First-principles data

## In6Sn2Bi [C2/c, #15]
DFT-r2SCAN results
calculated band-gap energy (incl. SOC): 0.00 eV